{"compound": "In1 S3 Si1", "space_group": "P-31m, No. 162", "method": "G0W0 with spin-orbit coupling", "theoretical E_g [eV]": 2.6}
{"compound": "La2 Mo1 O8 Si1", "space_group": "P21/c, No. 14", "method": "r²SCAN", "formation energy per atom [eV/atom]": -3.2}
{"compound": "Cu3MgNi4O12", "space_group": "Im-3", "method": "r2SCAN+U", "cell volume per atom [A^3/atom]": 9}
{"compound": "Ag(C8H6ON4S)(PF6)", "space_group": "Cm", "method": "HSE06", "theoretical direct band gap [eV]": 2.68, "theoretical E_g (with SOC) [eV]": 2.66}
{"compound": "Ba1 Li2 Si1", "space_group": "Pmmn, No. 59", "method": "r2SCAN + SOC", "remark": "The undoped crystal's own electrons and holes change the coefficient by 10 μV/K or more up to 10²⁰ per cm³ at 300 K, up to 10²⁰ at 600 K and up to 10²⁰ at 900 K, and the second set's often at heavier doping and lower temperature too. Those values hang on the overlap, and on giving electrons and holes the same relaxation time. r2SCAN can close a real gap. HSE06 gives these bands no gap", "intrinsic electrical conductivity divided by the relaxation time at 300 K [×10¹⁸ per Ω m s]": 13, "intrinsic electrical conductivity divided by the relaxation time at 600 K [×10¹⁸ per Ω m s]": 15, "intrinsic electrical conductivity divided by the relaxation time at 900 K [×10¹⁸ per Ω m s]": 18}
{"compound": "Cr1 O3 Zn1", "space_group": "C2/c, No. 15", "method": "r2SCAN+U", "m_e* [m_0]": 6.50}
{"compound": "Zr3Nb3Ir2", "space_group": "R32", "system": "on the lattice of Ti3Nb3Ir2", "method": "r²SCAN", "average nearest-neighbor distance [angstrom]": 2.603, "average distance from the Zr site to its 14 nearest neighbors [angstrom]": 2.946}
{"compound": "Ba2CaPbSe4", "space_group": "P2/m", "method": "r2SCAN+rVV10", "energy offset between the first and second valence bands [eV]": 0.48}
{"compound": "Ca1 Cr2 In1 O8", "space_group": "I-4m2, No. 119", "method": "r2SCAN+U", "effective mass of electrons in the (001) plane [m_0]": 2.5, "electron effective mass m_e* along the c direction [m_0]": 2.2}
{"compound": "beta-TeO3", "system": "under uniaxial strain of +1% in the [0001] direction", "method": "GGA-PBEsol", "E_strained − E_unstrained [meV atom⁻¹]": 0.684, "stress along the uniaxial loading direction (positive for tension) [GPa]": 1.896}
{"compound": "Ag6 Sr1 Y5", "space_group": "Cmmm, No. 65", "method": "r²SCAN", "ρλ product along the least favorable axis [×10⁻¹⁶ Ω m²]": 16.5}
{"compound": "Bi1 Li4 Rb2 Sb1", "space_group": "Pmm2, No. 25", "method": "r2SCAN+rVV10 shifted to the HSE06 gap", "long-wavelength index of refraction": 2.56, "clamped-ion dielectric permittivity ε(∞)": 6.58, "refractive index at 589 nm": 3.14, "birefringence in the long-wavelength limit": 0.040, "birefringence at 589 nm": 0.376, "direct optical absorption onset E_onset at 1 μm⁻¹ [eV]": 1.64}
{"compound": "Cr3 N1 Pt1", "space_group": "P-4m2, No. 115", "method": "r2SCAN+SOC", "DOS near E_F (about ±0.4 eV) [states/eV per atom]": 0.724, "maximum local spin moment [μB]": 2.580, "maximum absolute m_orb over all atomic sites [μB]": 0.016}
{"compound": "LaCrOS2", "space_group": "Pnma", "system": "at 300 K", "method": "r²SCAN", "a-axis lattice thermal conductivity of a single 100 nm grain [W/mK]": 2.8, "κ_L along b in a single 100 nm grain [W/mK]": 8.8, "lattice thermal conductivity along the c axis within a single 100 nm grain [W/mK]": 2.1}
{"compound": "Ba2 Cd1 O6 Re1", "space_group": "Fm-3m, No. 225", "method": "optB88-vdW", "DOS near E_F (about ±0.4 eV) [states/eV per atom]": 0.446, "spin polarization near the Fermi level [%]": 52.79, "maximum local spin moment [μB]": 0.731}
{"compound": "As1 Hf4 Ni2 P1", "space_group": "Pm, No. 6", "method": "r²SCAN", "density of states at the Fermi level with spin-orbit coupling [per eV per atom]": 0.52}
{"compound": "ζ-Fe2N-type W2C(101)/cubic HfO2(111)", "method": "r2SCAN+rVV10", "shortest nearest-neighbour distance across the interface [angstrom]": 2.04, "interface dipole [eV]": 0.32}
{"compound": "N2 O3 Zr3", "space_group": "Cm, No. 8", "method": "r²SCAN", "remark": "signs depend on the cell's orientation", "e11 coefficient [C m⁻²]": 0.18, "e12 coefficient [C m⁻²]": 0.36, "e13 coefficient [C m⁻²]": 0.06, "e15 coefficient [C m⁻²]": -0.01, "e24 coefficient [C m⁻²]": 0.09, "e26 coefficient [C m⁻²]": 0.14}
{"compound": "Ga1 In1 Sr2", "space_group": "P4/mmm, No. 123", "method": "r²SCAN", "ε″ (interband, 0.5 eV)": 215, "ε″ (interband, 0.75 eV)": 72, "ε″ (interband, 1 eV)": 25, "ε″ (interband, 1.25 eV)": 17, "ε″ (interband, 1.5 eV)": 17, "ε″ (interband, 2 eV)": 10}
{"compound": "Cd2 O4 Si1", "space_group": "I4/mmm, No. 139", "system": "in the unit cell of Sr2SiO4", "method": "HSE06", "remark": "without LO-TO splitting", "highest optical phonon frequency at Γ [cm^-1]": 599}
{"compound": "Bi3 In1 Sb2 Te9", "space_group": "Cm, No. 8", "system": "2D form, 1-layer-thick film", "method": "SevenNet-0+D3(BJ) (machine-learned potential)", "cleavage energy E_cl [J/m2]": 0.4}
{"compound": "Au1 Pd8", "space_group": "I4/mmm, No. 139", "method": "r²SCAN", "⟨V_Bader⟩(Pd) [Å^3]": 15.0, "⟨V_Bader⟩(Au) [Å^3]": 17.0}
{"compound": "Bi2 Cd1 O6", "space_group": "C2/m, No. 12", "method": "MACE-MPA-0 (machine-learned potential)", "lowest optical phonon frequency at Γ (imaginary shown as negative) [cm^-1]": 73.03}
{"compound": "Br8 Fe2 Na1 Rb1", "space_group": "C2/m, No. 12", "method": "r2SCAN+U+rVV10", "magnitude of e²qQ/h at the Na site [MHz]": 0.514, "frequency of the uppermost Na NQR line [MHz]": 0.257, "electric field gradient V_zz at Fe [×10²¹ V/m²]": -1.78, "asymmetry parameter η of the Fe EFG tensor": 0.03}